Simulation summary

Sc$_3$N$_2$ (P$\bar{3}$m1) by r²SCAN → unscreened plasma energy of free electrons 3.26 eV, least unscreened plasma energy over polarisations 1.54 eV, lowest plasmon 12.62 eV, plasmonic quality −ε1/ε2 at 633 nm 0.40, sunlight absorbed by an opaque piece 54 %, daylight through a 10 nm film 54 %
Sc$_2$RhSi$_3$ (Cm) by r²SCAN → unscreened plasma energy of free electrons 3.52 eV, least unscreened plasma energy over polarisations 3.08 eV, lowest plasmon 17.88 eV, plasmonic quality −ε1/ε2 at 633 nm 0.05, sunlight absorbed by an opaque piece 42 %, daylight through a 10 nm film 23 %
MgAuGa$_3$ (P2$_1$/m) by r²SCAN → unscreened plasma energy of free electrons 5.65 eV, least unscreened plasma energy over polarisations 4.46 eV, lowest plasmon 13.66 eV, plasmonic quality −ε1/ε2 at 633 nm 0.57, sunlight absorbed by an opaque piece 26 %, daylight through a 10 nm film 10 %
Pd9InSn2 (P4/mmm) by r²SCAN → unscreened plasma energy of free electrons 3.73 eV, least unscreened plasma energy over polarisations 3.51 eV, plasmonic quality −ε1/ε2 at 633 nm 0.34, sunlight absorbed by an opaque piece 37 %, daylight through a 10 nm film 17 %, width of hyperbolic range 0.00 eV
CaCePt$_4$ (F$\bar{4}$3m) by r²SCAN → unscreened plasma energy of free electrons 3.62 eV, sunlight absorbed by an opaque piece 40 %, daylight through a 10 nm film 24 %, mean interband ε2 from 800 to 2500 nm 40
ZrMnRu$_2$ (P4/mmm) by r²SCAN → unscreened plasma energy of free electrons 4.95 eV, least unscreened plasma energy over polarisations 4.80 eV, lowest plasmon 12.22 eV, sunlight absorbed by an opaque piece 43 %, daylight through a 10 nm film 20 %, width of hyperbolic range 0.00 eV
Pd$_3$In$_2$Bi$_2$ (R$\bar{3}$m) by r²SCAN+rVV10 → unscreened plasma energy of free electrons 5.06 eV, least unscreened plasma energy over polarisations 4.84 eV, lowest plasmon 11.42 eV, plasmonic quality −ε1/ε2 at 633 nm 0.24, sunlight absorbed by an opaque piece 37 %, daylight through a 10 nm film 29 %
AuCu3-type YPt$_3$ by r²SCAN → unscreened plasma energy of free electrons 5.06 eV, lowest plasmon 12.98 eV, sunlight absorbed by an opaque piece 44 %, daylight through a 10 nm film 12 %, mean interband ε2 from 800 to 2500 nm 16
Ca$_2$Au$_2$Hg$_3$ (Cmmm) by r²SCAN → unscreened plasma energy of free electrons 4.73 eV, least unscreened plasma energy over polarisations 4.39 eV, lowest plasmon 8.79 eV, plasmonic quality −ε1/ε2 at 633 nm 0.69, sunlight absorbed by an opaque piece 32 %, daylight through a 10 nm film 28 %
Ba$_2$Sn$_2$Bi (Cmmm) by r²SCAN+rVV10 → unscreened plasma energy of free electrons 3.00 eV, least unscreened plasma energy over polarisations 2.48 eV, lowest plasmon 10.31 eV, sunlight absorbed by an opaque piece 54 %, daylight through a 10 nm film 29 %, width of hyperbolic range 0.00 eV
CaYCu$_2$Si$_4$ (Amm2) by r²SCAN → unscreened plasma energy of free electrons 3.94 eV, least unscreened plasma energy over polarisations 2.41 eV, lowest plasmon 16.03 eV, sunlight absorbed by an opaque piece 44 %, daylight through a 10 nm film 23 %, width of hyperbolic range 0.00 eV
Cu6Au2Ge (P2/m) by r²SCAN → unscreened plasma energy of free electrons 6.16 eV, least unscreened plasma energy over polarisations 5.28 eV, lowest plasmon 12.85 eV, plasmonic quality −ε1/ε2 at 633 nm 0.98, sunlight absorbed by an opaque piece 25 %, daylight through a 10 nm film 28 %
Hf$_2$Zn$_3$Al (Pmm2) by r²SCAN → unscreened plasma energy of free electrons 3.96 eV, least unscreened plasma energy over polarisations 3.45 eV, lowest plasmon 15.79 eV, sunlight absorbed by an opaque piece 48 %, daylight through a 10 nm film 29 %, width of hyperbolic range 0.00 eV
Ba$_2$CmReO$_6$ (Fm$\bar{3}$m) by r²SCAN → unscreened plasma energy of free electrons 1.88 eV, lowest plasmon 0.85 eV, width of clear window above plasmon 0.90 eV, sunlight absorbed by an opaque piece 81 %, daylight through a 10 nm film 83 %, mean interband ε2 from 800 to 2500 nm 0.06
La4N2S (C2/m) by r²SCAN → unscreened plasma energy of free electrons 1.59 eV, least unscreened plasma energy over polarisations 1.35 eV, lowest plasmon 11.67 eV, sunlight absorbed by an opaque piece 60 %, daylight through a 10 nm film 65 %, width of hyperbolic range 0.00 eV
HfIr6Si4 (P-6m2) by r²SCAN → unscreened plasma energy of free electrons 2.56 eV, least unscreened plasma energy over polarisations 2.42 eV, sunlight absorbed by an opaque piece 51 %, daylight through a 10 nm film 22 %, width of hyperbolic range 0.00 eV, mean interband ε2 from 800 to 2500 nm 23
Zr$_6$RhAs$_2$ (P$\bar{6}$2m) by r²SCAN → unscreened plasma energy of free electrons 3.37 eV, least unscreened plasma energy over polarisations 2.43 eV, lowest plasmon 17.95 eV, plasmonic quality −ε1/ε2 at 633 nm 0.05, sunlight absorbed by an opaque piece 42 %, daylight through a 10 nm film 22 %
Ni2ZrAl (Fm-3m) by r²SCAN → unscreened plasma energy of free electrons 4.53 eV, lowest plasmon 15.81 eV, sunlight absorbed by an opaque piece 47 %, daylight through a 10 nm film 28 %, mean interband ε2 from 800 to 2500 nm 26
CaRh2Al2 (P4/mbm) by r²SCAN → unscreened plasma energy of free electrons 4.50 eV, least unscreened plasma energy over polarisations 4.36 eV, lowest plasmon 14.75 eV, plasmonic quality −ε1/ε2 at 633 nm 0.14, sunlight absorbed by an opaque piece 48 %, daylight through a 10 nm film 34 %
LuPtAl (Pnma) by r²SCAN → unscreened plasma energy of free electrons 3.94 eV, least unscreened plasma energy over polarisations 3.15 eV, lowest plasmon 15.56 eV, plasmonic quality −ε1/ε2 at 633 nm 0.16, sunlight absorbed by an opaque piece 41 %, daylight through a 10 nm film 31 %
Sm$_2$MgGe$_2$ (P4/mbm) by r²SCAN → unscreened plasma energy of free electrons 2.56 eV, least unscreened plasma energy over polarisations 2.25 eV, lowest plasmon 14.35 eV, sunlight absorbed by an opaque piece 54 %, daylight through a 10 nm film 24 %, width of hyperbolic range 0.00 eV
YMg$_{10}$Ag$_2$ (Fmmm) by r²SCAN → unscreened plasma energy of free electrons 4.83 eV, least unscreened plasma energy over polarisations 4.53 eV, lowest plasmon 10.41 eV, plasmonic quality −ε1/ε2 at 633 nm 0.62, sunlight absorbed by an opaque piece 25 %, daylight through a 10 nm film 20 %
Zr2VAlN (P4/mmm) by r²SCAN → unscreened plasma energy of free electrons 3.54 eV, least unscreened plasma energy over polarisations 3.10 eV, lowest plasmon 16.47 eV, sunlight absorbed by an opaque piece 46 %, daylight through a 10 nm film 22 %, width of hyperbolic range 0.00 eV
La$_2$PdAl$_7$ (I4$_1$md) by r²SCAN → unscreened plasma energy of free electrons 3.00 eV, least unscreened plasma energy over polarisations 2.39 eV, lowest plasmon 13.45 eV, plasmonic quality −ε1/ε2 at 633 nm 0.10, sunlight absorbed by an opaque piece 38 %, daylight through a 10 nm film 19 %
Sc$_3$Au$_4$Zn$_2$In$_2$ (P$\bar{3}$m1) by r²SCAN → unscreened plasma energy of free electrons 4.32 eV, least unscreened plasma energy over polarisations 4.15 eV, lowest plasmon 11.15 eV, plasmonic quality −ε1/ε2 at 633 nm 0.53, sunlight absorbed by an opaque piece 37 %, daylight through a 10 nm film 31 %
Y3In2Al2 (C2/m) by r²SCAN → unscreened plasma energy of free electrons 3.01 eV, least unscreened plasma energy over polarisations 2.74 eV, lowest plasmon 12.81 eV, plasmonic quality −ε1/ε2 at 633 nm 0.02, sunlight absorbed by an opaque piece 45 %, daylight through a 10 nm film 32 %
Cu$_5$GaAl$_2$ (I4/mmm) by r²SCAN → unscreened plasma energy of free electrons 7.36 eV, least unscreened plasma energy over polarisations 7.08 eV, lowest plasmon 15.42 eV, plasmonic quality −ε1/ε2 at 633 nm 0.35, sunlight absorbed by an opaque piece 30 %, daylight through a 10 nm film 21 %
Ti$_4$C$_2$S (Cmcm) by r²SCAN → unscreened plasma energy of free electrons 2.74 eV, least unscreened plasma energy over polarisations 2.23 eV, lowest plasmon 21.10 eV, plasmonic quality −ε1/ε2 at 633 nm 0.01, sunlight absorbed by an opaque piece 45 %, daylight through a 10 nm film 29 %
Mg$_6$NiPt$_5$ (Cmmm) by r²SCAN → unscreened plasma energy of free electrons 6.67 eV, least unscreened plasma energy over polarisations 6.17 eV, lowest plasmon 16.06 eV, plasmonic quality −ε1/ε2 at 633 nm 0.57, sunlight absorbed by an opaque piece 31 %, daylight through a 10 nm film 26 %
MgFe$_2$B$_4$ (Immm) by r²SCAN → unscreened plasma energy of free electrons 2.57 eV, least unscreened plasma energy over polarisations 1.22 eV, lowest plasmon 22.89 eV, sunlight absorbed by an opaque piece 45 %, daylight through a 10 nm film 25 %, width of hyperbolic range 0.00 eV
CePd6Cd (P4/mmm) by r²SCAN → unscreened plasma energy of free electrons 3.14 eV, least unscreened plasma energy over polarisations 2.95 eV, lowest plasmon 9.87 eV, sunlight absorbed by an opaque piece 45 %, daylight through a 10 nm film 19 %, width of hyperbolic range 0.00 eV
NbMoPd$_4$ (Pmmm) by r²SCAN → unscreened plasma energy of free electrons 5.59 eV, least unscreened plasma energy over polarisations 3.96 eV, lowest plasmon 10.54 eV, sunlight absorbed by an opaque piece 37 %, daylight through a 10 nm film 17 %, width of hyperbolic range 0.00 eV